Simulation summary

| Formula | Symmetry | System | Functional | Electronic specific heat coefficient [mJ/(mol K²)] |
|---|---|---|---|---|
| ZrVS3Te | P3m1 | - | PBEsol+DMFT | 42.150 |
| Ti5Rh3 | P4/mmm | - | PBEsol+DMFT | 17.288 |
| Mn2Zr2CSi2 | I4/mmm | - | PBEsol+DMFT | 43.141 |
| (001)-oriented HfFe4Ge6 surface | I-42m | t_film = 8.6 Å | PBEsol+DMFT | 36.36 |
| RhPt2 | Immm | - | PBEsol+DMFT | 16.266 |
| Sc4FeCo | P4/mmm | - | PBEsol+DMFT | 15.612 |
| WCo5PtAl | Amm2 | - | PBEsol+DMFT | 37.912 |
| Mn5Si2 | C2/m | - | PBEsol+DMFT | 96.18 |